First-principles data

r2SCAN gives La4Ga2Al (R-3m) a conventional cell volume (hexagonal axes) of 622.0 Å³ and a number of atoms in the cell of 21.